Calculated properties

Calculations on p-type transport in InPO4·H2O (P-1) with r2SCAN+SOC (remark: The holes are so heavy that they may hop rather than move in bands, which the calculation assumes) yield a thermoelectric power at 300 K and a carrier density of 1e+18 cm⁻³ of 736 uV/K, a thermoelectric power at 300 K and a carrier density of 1e+19 cm⁻³ of 538 uV/K, a thermoelectric power at 300 K and a carrier density of 1e+20 cm⁻³ of 342 uV/K and a thermoelectric power at 300 K and a carrier density of 1e+21 cm⁻³ of 155 uV/K. With r2SCAN meta-GGA, we obtain for SrPd2Pt (R-3m) an ε_1 at 633 nm of -3.8 and an imaginary part of the relative permittivity at 633 nm of 21. Calculations on Hf2ZrPd4Sb4 (I-42m) with r2SCAN meta-GGA yield an electron DOS mass m_de of 1.1 m_e, a N_C (300 K) of 2.9e+19 cm^-3, an energy offset of the second conduction band from the first of 0.04 eV, a hole effective mass m_h* of 0.60 m_e, a density of states effective mass of holes of 1.6 m_e and an effective DOS N_v (T = 300 K) of 5e+19 cm^-3. Calculations on K2GeSi6O15 (Cc) with r2SCAN meta-GGA yield a magnetization M of 0.00 μB per atom. With r2SCAN+rVV10, we obtain for amorphous Hf-Ta-Ba-O (cation ratio Hf:Ta:Ba = 61:31:8) (remark: a learned potential made the glass) a high-frequency relative permittivity (ε_∞) of 4.27 and a static dielectric constant ε_0 of 18.0. With r2SCAN+rVV10, we obtain for As2Se3 (P21/m) an average As Bader charge of 0.60 e and an average Se Bader charge of -0.40 e. With r2SCAN meta-GGA, we obtain for Ba3Nb4O12 (Im-3m) a TCR at 300 K of 0.49 % per K, a resistivity ρ at T = 77 K of 0.90 μΩ·cm, a 300 K resistivity of a 8 nm line along the most conductive of the three axes of 36 μΩ·cm, a current-weighted MFP at 300 K of 12 nm, a Drude lifetime τ_D at T = 300 K of 20 fs and an electronic contribution to the thermal conductivity at 300 K (Wiedemann–Franz law) of 39 W m-1 K-1. With r2SCANh, we obtain for ZrTi12Sn3O32 (C2) a bandgap calculated with spin–orbit coupling (SOC) of 3.84 eV, a density ρ of 5.02 g/cm^3 and a formation energy with respect to competing phases of 25 meV atom⁻¹. With HSE06 hybrid DFT, we obtain for CsNaTcBr6 (P-31c) a computed E_g^dir of 3.00 eV. Calculations on a Nb2B3 (010) [Cmcm]/BiScO3 (010) [Cc] stack with r2SCAN+rVV10 (remark: this method failed a lab check: work of separation) yield a W_sep of 3.21 J/m^2. Calculations on a Cu atom occupying a Ta site in amorphous Ta2O5 (average over sites) with HSE06 hybrid DFT (remark: this method failed its lab check; a learned potential made the glass; the carrier often lies away from the defect) yield an acceptor ionization energy (0/-) of 1.93 eV, a (0/-) level's depth below the conduction band minimum of 2.96 eV, a (0/2-) level relative to the valence band maximum of 2.09 eV, a (0/2-) level's depth below the conduction band minimum of 2.79 eV, a (0/3-) level relative to the valence band maximum of 1.94 eV and a (0/3-) level's depth below the conduction band minimum of 2.95 eV. With r2SCAN+U, we obtain for Co3Mn3Sb2O16 (P1) a b-axis hole mass m_h,b of 11 m_e and a hole effective mass m_h* at 15° from the (100) normal of 29 m_e. Calculations on Na5Al(PO4)2F2 (P-3) with r2SCAN meta-GGA yield an electric field gradient (EFG) V_zz at fluorine nuclei of 5.96 ×10²¹ V/m² and a η of the EFG at F of 0.19. Calculations on ZrPtS4 (P2/m) (+1% uniaxial strain along [001], other dimensions held) with r2SCAN+D3(BJ) (remark: doubtful) yield a harmonic mean of the directional hole effective masses of 0.681 m_e. Calculations on the Be–Mg complex (Be(Ga)–Mg(Ga)) in zinc-blende gallium(III) arsenide with HSE06 hybrid DFT yield a binding energy of the complex (Be(Ga)′ + Mg(Ga)′ ⇌ (Be(Ga)–Mg(Ga))′′, energy released on pairing) of -0.27 eV. Calculations on OsNbO4 (C2/m) with r2SCAN meta-GGA yield a density ρ of 8.54 g/cm^3, a formation energy with respect to competing phases of 176 meV atom⁻¹, an atomization energy per atom of 6.22 eV/atom and an electronic density of states at the Fermi level N(E_F) of 0.37 per eV per atom. With r2SCAN meta-GGA, we obtain for Mn9S8 (Fm-3m) a d_NN(Mn–S) of 2.33 Å. With r2SCAN with HSE06 band edges, we obtain for Ge on As's site in LiAsSe2 (Cc) (in the growth that favours it most) a defect formation energy at the valence band maximum (q = +1) of 0.41 eV, a defect formation energy at the valence band maximum (q = 0) of 1.09 eV and a defect formation energy at the valence band maximum (q = -1) of 1.49 eV. Calculations on Cs2KNpCl6 (R-3m) with r2SCAN+rVV10 yield an energy above the ground-state hull of 38 meV atom⁻¹, an atomization energy per atom of 3.93 eV/atom, a density ρ of 3.50 g/cm^3 and a ΔE_f with SOC of -2.380 eV/atom. Calculations on Mg2Pt3O8 (C2/m) with r2SCAN meta-GGA yield a root mean square displacement (RMSD) of O along the crystallographic a axis at 298 K of 0.083 Å, an rms displacement u_rms of O along [010] at T = 298 K of 0.072 Å and an O c-axis RMS displacement at 298 K of 0.077 Å. Calculations on a Ba2Nb5O9 (001) [P4/mmm] contact on Si2N2O (010) [Cmc21] with r2SCAN+rVV10 with HSE06 band edges (remark: this method failed a lab check: a barrier's change between two metals on one substrate) yield an n-type barrier height of 4.14 eV and a p-type barrier height of 2.51 eV. Calculations on Ta4Ir5Sb5 (I-4) with r2SCAN meta-GGA yield a maximum polar-mode LO frequency ω_LO of 232 cm⁻¹. Calculations on LiH3NBr (P21) with HSE06+BSE yield a binding energy of the lowest Q = 0 exciton of 0.917 eV, a lowest bright exciton energy of 4.921 eV and a refractive index n at 589 nm with electron-hole interaction of 1.800. Calculations on Am2Ge2O7 (Fd-3m) with r2SCAN meta-GGA yield a d_NN(Ge–O) of 1.93 Å and a d_NN(Am–O) of 2.19 Å.